{"compound": "PtAsSe4", "space_group": "C2/m", "method": "r2SCAN+rVV10", "arsenic electric field gradient (Vzz) [×10²¹ V/m²]": 4.42, "asymmetry parameter η of the As EFG tensor": 0.58, "magnitude of the As quadrupole coupling constant [MHz]": 33.2, "highest nuclear quadrupole resonance frequency of arsenic [MHz]": 17.5}
{"compound": "Zr6CuP2", "space_group": "P-62m", "method": "DFT-PBEsol", "atomic volume [Å³ per atom]": 18.3}
{"compound": "SrBi2O6", "space_group": "P-31m", "system": "+2% axial strain in the [11-20] direction", "method": "GW (G0W0@r2SCAN)", "calculated min. direct gap [eV]": 2.982, "median of the energy distribution of optical transitions [eV]": 8.861}
{"compound": "C4H14N16O2", "space_group": "P-1", "method": "r2SCAN+rVV10 shifted to the HSE06 gap", "real part of the refractive index at 589 nm with the electric field 29° off the a axis": 1.48, "principal refractive index at 589 nm (37° from b)": 1.83, "RI at 589 nm (42° from the c axis)": 1.98}
{"compound": "stannite Ag2CdSnS4", "system": "Sn antisite on the Cd site (SnCd)", "method": "DFT-HSE06", "remark": "further charges may be stable", "(2+/0) level relative to the valence band maximum [eV]": 0.68, "(2+/0) level's depth below the conduction band minimum [eV]": 0.63}
{"compound": "Cu12Au3Zn", "space_group": "P4/mmm", "method": "DFT-r2SCAN", "unscreened plasma frequency [eV]": 7.82, "RMS Fermi velocity [×10⁵ m/s]": 10.3, "bulk resistivity × electron mean free path [×10⁻¹⁶ Ω m²]": 8.55, "lowest free-carrier plasma energy [eV]": 7.77, "Drude plasma energy (maximum over directions) [eV]": 7.93, "product of bulk resistivity and mean free path (ρ0λ) along the optimal axis [×10⁻¹⁶ Ω m²]": 8.52}
{"compound": "CaRh2In9", "space_group": "P6/mmm", "method": "DFT-r2SCAN", "imaginary part of the interband dielectric function at 0.5 eV": 29, "imaginary part of the interband dielectric function at 0.75 eV": 35, "imaginary part of the interband dielectric function at 1 eV": 36, "imaginary part of the interband dielectric function at 1.25 eV": 46, "imaginary part of the interband dielectric function at 1.5 eV": 54, "imaginary part of the interband dielectric function at 2 eV": 30}
{"compound": "Ca2Ni3RuAs4", "space_group": "P-4m2", "method": "DFT-r2SCAN", "average Bader volume per Ca atom [Å³]": 12.9, "average Bader volume per Ni atom [Å³]": 13.7, "average Bader volume per Ru atom [Å³]": 18.9, "average Bader volume per As atom [Å³]": 19.7}
{"compound": "Co2O3", "space_group": "Pbcn", "system": "temperature: 300", "method": "DFT-HSE06", "lattice thermal conductivity along the most conductive direction at 300 K from the Boltzmann transport equation with HSE06 [W/m·K]": 71.78, "directionally averaged lattice thermal conductivity κL of the isotopically pure crystal at 300 K from the HSE06 phonon BTE [W/m·K]": 65.42, "4ph share of the total scattering rate of heat-carrying phonons at 300 K (HSE06 phonon BTE) [%]": 0.9, "mean free path above which phonons carry half of the heat at 300 K (Boltzmann transport, HSE06) [nm]": 107.9, "lattice contribution to the a-axis thermal conductivity at 300 K (HSE06 + BTE) [W/m·K]": 53.23, "lattice contribution to the thermal conductivity along b at 300 K (Boltzmann transport, HSE06 hybrid functional) [W/m·K]": 71.78}
{"compound": "Ca3SiO", "space_group": "Imma", "system": "N substitutional on Si (NSi)", "method": "DFT-HSE06", "(1+/0) level relative to the valence band maximum [eV]": 0.50, "(1+/0) level's depth below the conduction band minimum [eV]": 0.09}
{"compound": "Ba2Sn3O8", "space_group": "C2/m", "system": "T/K = 300", "method": "DFT-r2SCAN", "κ_lat [W/m·K]": 6.6, "isotopically pure lattice thermal conductivity [W/m·K]": 6.6, "κL at 100 nm grain size [W/m·K]": 3.9, "lattice thermal diffusivity [mm²/s]": 3.2, "constant-volume heat capacity [MJ/(m³ K)]": 2.04, "specific-heat-weighted anharmonic phonon linewidth in percent of frequency": 1.7}
{"compound": "Ag2HgGeS4", "space_group": "I-42m", "system": "(112) surface, ending in 3 S over Ag2HgGe, from the bulk band edges", "method": "DFT-r2SCAN", "surface electron affinity χ [eV]": 5.47}
{"compound": "Ba3Ge2N2", "space_group": "P21/m", "system": "(001) face, BaGe termination above N", "method": "r2SCAN+rVV10", "γ_surf [J/m²]": 0.91}
{"compound": "VFe4AlSi2", "space_group": "R-3m", "system": "(0001) surface, ending in Al over Fe, from the bulk band edges", "method": "DFT-r2SCAN", "surface IP [eV]": 4.63}
{"compound": "Mg6PtZn", "space_group": "I4/mmm", "method": "DFT-r2SCAN", "D(EF) with spin-orbit interaction [per eV per atom]": 0.29, "cohesive energy Ec including the spin-orbit interaction [eV atom⁻¹]": 2.38}
{"compound": "AcIr2Ge2", "space_group": "P4/nmm", "method": "DFT-r2SCAN", "formation energy from the elements [eV atom⁻¹]": -0.80}
{"compound": "lithium(110)/N-terminated ditantalum nitride (−12−11) interface", "method": "r2SCAN+rVV10", "ideal work of separation (W_sep) [J/m²]": 2.34, "effective work of adhesion min(W_sep, 2γ_metal) [J/m²]": 1.10, "angle of contact [deg]": 0, "separation between the metal and substrate slabs [Å]": 1.12}
{"compound": "Cs7Fe4F15", "space_group": "P21/c", "method": "r2SCAN+U shifted to the HSE06 gap", "static index of refraction (electronic only)": 1.55, "electronic contribution to the dielectric constant": 2.41, "index of refraction at 589 nm": 1.56, "Δn (long-wavelength limit)": 0.006, "double refraction for 589 nm light": 0.007, "Vd": 63}
{"compound": "Sr2HgO3", "space_group": "I4/mmm", "method": "DFT-PBEsol", "C33 [GPa]": 180.0, "C44 [GPa]": 43.59, "isotropic Poisson ratio (VRH)": 0.291, "isotropic aggregate VP [km s⁻¹]": 4.683, "speed of sound (shear waves, polycrystal) [km s⁻¹]": 2.541, "θD^el [K]": 334.8}
{"compound": "CaPtSe3", "space_group": "P63/mmc", "method": "DFT-PBEsol", "formation energy from the elements [eV atom⁻¹]": -0.69}
{"compound": "CaCeCuSe3", "space_group": "Cmcm", "method": "DFT-HSE06", "calculated VBM–CBM gap [eV]": 1.94}
{"compound": "Sc2CoZn", "space_group": "Fm-3m", "method": "DFT-r2SCAN", "bulk modulus B [GPa]": 88}
{"compound": "BaTi6O13", "space_group": "P-1", "system": "Pb substitutional on Ti (PbTi)", "method": "r2SCAN, against HSE06's band edges", "acceptor ionization energy ΔEA from the valence band edge [eV]": 3.20, "deepest defect transition level, from the nearer of the VBM and CBM [eV]": 1.11}
{"compound": "Fm-3m GeTe(111) on P-421m BaSe3(100)", "method": "r2SCAN+rVV10", "separation work [J/m²]": 0.59, "shortest interfacial contact distance [Å]": 2.51, "interface dipole [eV]": 0.35}
{"compound": "Be3(PO4)2", "space_group": "C2/c", "method": "r2SCAN shifted to the HSE06 gap", "direct-transition absorption onset at α = 1 × 10⁴ cm⁻¹ [eV]": 9.14, "calculated absorption onset relative to the band gap [eV]": 0.53, "direct-transition absorption onset at α = 10 × 10⁴ cm⁻¹ [eV]": 10.15, "direct absorption coefficient at 589 nm [per μm]": 0.00, "ideal solar cell efficiency η (thickness L = 0.5 μm, direct absorption) [%]": 0.0}
{"compound": "In2AlF6", "space_group": "C2/m", "method": "DFT-r2SCAN", "shear elastic modulus [GPa]": 32.3, "Young modulus [GPa]": 82.1, "ν": 0.27, "mass density [g/cm³]": 4.95, "bulk modulus −V(∂P/∂V) [GPa]": 57.8, "universal anisotropic index": 3.0}
{"compound": "Sc3Cu2Cd", "space_group": "P4/mmm", "method": "DFT-r2SCAN", "imaginary part of the interband dielectric function at 3 eV": 8.6, "imaginary part of the interband dielectric function at 5 eV": 9.1}
{"compound": "Ba3SrMg4F16", "space_group": "Cm", "method": "DFT-r2SCAN", "mass density [g/cm³]": 4.39, "ΔE vs. competing phases [meV per atom]": 14, "cohesive energy (E_coh) [eV atom⁻¹]": 5.21}
{"compound": "InGeTe3", "space_group": "P-31m", "system": "T/K = 600", "method": "r2SCAN+rVV10", "phonon frequency at which cumulative κ_lat reaches 50% of the total [1/cm]": 28, "phonon frequency at which cumulative κ_lat reaches 90% of the total [1/cm]": 56}
{"compound": "Gd2Mo3O12", "space_group": "P-421m", "system": "(101) surface, ending in O over O and O, from the bulk band edges", "method": "DFT-r2SCAN", "surface electron affinity χ [eV]": 3.64}
{"compound": "Cd0.9Mg0.1CN2", "space_group": "R-3m", "system": "random alloy", "method": "DFT-HSE06", "calculated VBM–CBM gap [eV]": 3.71}
{"compound": "K2Sr3Si3O10", "space_group": "C2/c", "method": "DFT-r2SCAN", "number of 3p electrons per potassium atom in filled states": 6.0, "centroid of the occupied K 3p PDOS (E_VBM = 0) [eV]": -11.78, "number of 3p electrons per silicon atom in filled states": 0.9, "centroid of the occupied Si 3p PDOS (E_VBM = 0) [eV]": -3.63, "number of 2p electrons per oxygen atom in filled states": 5.2, "centroid of the occupied O 2p PDOS (E_VBM = 0) [eV]": -1.95}